Calculations on Mn5Ta4Zr (space group R-3m, no. 166) with r²SCAN yield a cell volume V (hexagonal axes, 30 atoms) of 432.9 Å³.
Calculations on Ga4RhBa (space group Pmma, no. 51) with r²SCAN yield a cell volume V (Z = 2) of 253.8 Å³ and a volume per atom of 21.15 Å³.
Calculations on Bi2CuHf2 (space group I4/mmm, no. 139) with r²SCAN+rVV10 yield a cell volume V (Z = 2) of 235.8 Å³.
With r²SCAN, we obtain for Tc2CaP2 (space group I4/mmm, no. 139) a cell volume V of 165.5 Å³ and a number of atoms in the cell of 10.
With EAM (force field), we obtain for W2Cu (space group Fmmm) (remark: doubtful: it relaxed to a cell whose proportions differ from the given one's by over 8%) a cell volume V (12 atoms) of 183.3 Å³.
With SevenNet-0+D3(BJ) (machine-learned potential), we obtain for As5P3O12 (space group P1, no. 1) (remark: doubtful: it relaxed to a cell whose proportions differ from the given one's by over 8%) a cell volume V (Z = 1) of 295.0 Å³.
With r²SCAN, we obtain for Bi3YO6 (space group R-3, no. 148) a cell volume V (hexagonal axes, Z = 6) of 1038 Å³.
With PET-OMat-S (machine-learned potential), we obtain for AlInZnZr (space group Pmmm, no. 47) a cell volume V of 75.03 Å³ and a number of formula units Z of 1.
Calculations on Zr3Hf2N4 (space group P-3m1, no. 164) with TPSS yield a cell volume V (Z = 1) of 119.0 Å³.
Calculations on Ti4N5 (space group I4/m) with r²SCAN yield a cell volume V (18 atoms) of 183.2 Å³.
With r²SCAN, we obtain for MgGeTeO6 (space group P312) a cell volume V (9 atoms) of 97.29 Å³.
Calculations on In6N4PAs (space group P3m1, no. 156) with MACE-MPA-0 (machine-learned potential) yield a cell volume V (Z = 1) of 232.8 Å³ and a volume per atom of 19.40 Å³.
With r²SCAN+rVV10, we obtain for Sr3Pd2Ga9 (space group Immm) a cell volume V (28 atoms) of 554.1 Å³ and a volume per atom of 19.79 Å³.
Calculations on CdAu5 (space group P-62m, no. 189) with GGA-PBEsol yield a cell volume V of 104.0 Å³ and a number of atoms in the cell of 6.
With GGA-PBE, we obtain for AlGa4P5 (space group Imm2, no. 44) a cell volume V of 416.8 Å³, a number of formula units Z of 2 and a volume per atom of 20.84 Å³.
Calculations on TaHf3S2TeSe5 (space group Pm, no. 6) with r²SCAN+D3(BJ) yield a cell volume V of 294.6 Å³ and a number of atoms in the cell of 12.
With GGA-PBEsol, we obtain for CaIr2SiPb (space group I4mm, no. 107) a cell volume V (10 atoms) of 194.9 Å³ and a volume per atom of 19.49 Å³.
Calculations on ZrTiTe6 (space group Pm) with optPBE-vdW yield a cell volume V of 237.6 Å³ and a number of formula units Z of 1.
Calculations on MoMgNa2O4 (space group P2/m, no. 10) with r²SCAN+U yield a cell volume V of 88.08 Å³, a number of atoms in the cell of 8 and a volume per atom of 11.01 Å³.
Calculations on ZrRhIrSn (space group F-43m) with r²SCAN yield a cell volume V of 275.7 Å³ and a number of atoms in the cell of 16.
Calculations on AlZrRh2 (space group I4/mmm, no. 139) with r²SCAN yield a cell volume V (8 atoms) of 124.6 Å³ and a volume per atom of 15.57 Å³.
Calculations on Al3In3P5As (space group Cm, no. 8) with PET-OMat-S (machine-learned potential) yield a cell volume V (Z = 2) of 573.7 Å³.
With r²SCAN, we obtain for BiIn (space group P4/nmm, no. 129) a cell volume V of 126.1 Å³ and a number of atoms in the cell of 4.
With MACE-MPA-0 (machine-learned potential), we obtain for Rh3ZrTi2 (space group P4/mmm, no. 123) a cell volume V (Z = 1) of 95.79 Å³ and a volume per atom of 15.96 Å³.
Calculations on ScPtZn (space group I4mm) with GGA-PBEsol yield a cell volume V (6 atoms) of 97.47 Å³ and a volume per atom of 16.24 Å³.
Calculations on TaSbS5 (space group I4mm) with GGA-PBE yield a cell volume V (Z = 2) of 484.5 Å³.
With r²SCAN, we obtain for Al3Hf4C6 (space group P6_3/mmc, no. 194) a cell volume V (26 atoms) of 311.2 Å³.
With r²SCAN, we obtain for L21 InPd2Ti a cell volume V of 262.3 Å³ and a number of formula units Z of 4.
Calculations on ordered Al0.5In0.5Se (space group Cm, no. 8) with r²SCAN yield a cell volume V of 186.8 Å³ and a number of atoms in the cell of 8.
Calculations on CuBaSi2 (space group Cmcm, no. 63) with GGA-PBEsol yield a cell volume V of 327.5 Å³, a number of atoms in the cell of 16 and a volume per atom of 20.47 Å³.
Calculations on CdSrAsH (space group P4/nmm, no. 129) with r²SCAN yield a cell volume V (8 atoms) of 166.9 Å³.
Calculations on WVLuO6 (space group Pna2_1, no. 33) with r²SCAN+U yield a cell volume V (Z = 4) of 408.2 Å³ and a volume per atom of 11.34 Å³.